According to PET-OMAD-S (machine-learned potential), Ba2TiVS6 (P-3m1) has a unit cell volume (10 atoms) of 213.2 Å³.
According to DFT-r2SCAN, Mg3BN3 (P4/mmm) has a cell volume of 74.62 Å³, a number of formula units Z of 1 and a volume per atom of 10.66 Å³.